Computed values

According to r²SCAN with the coupling to phonons, Ho₄NiGa₁₂ [Im3̄m] has a Sommerfeld coefficient γ in r2SCAN of 9.07 mJ/(mol K²). At the r²SCAN with the coupling to phonons level, TiNb₂C₃ [Immm] shows a Sommerfeld coefficient γ in r2SCAN of 7.42 mJ/(mol K²). According to r²SCAN with the coupling to phonons, V₅WSi₂ [Pmn2₁] has a Sommerfeld coefficient γ in r2SCAN of 66.67 mJ/(mol K²). At the r²SCAN with the coupling to phonons level, Zr8C3N4 [R-3m] shows a Sommerfeld coefficient γ in r2SCAN of 8.30 mJ/(mol K²). According to r²SCAN with the coupling to phonons, BaSmAl₄ [F4̄3m] has a Sommerfeld coefficient γ in r2SCAN of 9.23 mJ/(mol K²). According to r²SCAN with the coupling to phonons, Lu3Pt4 [R-3] has a Sommerfeld coefficient γ in r2SCAN of 7.28 mJ/(mol K²). At the r²SCAN with the coupling to phonons level, AcHg2 [Imma] shows a Sommerfeld coefficient γ in r2SCAN of 11.90 mJ/(mol K²).